According to DFT-r2SCAN, MoPd6Au (P4/mmm) has a modulus of rigidity of 74.5 GPa, an elastic modulus (E) of 198 GPa, a Poisson ratio (ν) of 0.33, a mass per unit volume of 12.7 g cm⁻³, a hydrostatic bulk modulus of 194 GPa and an AU of 0.45.

At the DFT-r2SCAN level, CaHf3N4 (P63/mmc) shows a modulus of rigidity of 153 GPa and an elastic modulus (E) of 373 GPa.

At the DFT-r2SCAN level, Ni11O12 (P-3m1) shows a modulus of rigidity of 82 GPa and an elastic modulus (E) of 218 GPa.

At the DFT-r2SCAN level, Rh2TaSn (I4/mmm) shows a modulus of rigidity of 68.1 GPa, an elastic modulus (E) of 185 GPa, a Poisson ratio (ν) of 0.36, a mass per unit volume of 13.1 g cm⁻³, a hydrostatic bulk modulus of 222 GPa and an AU of 0.43.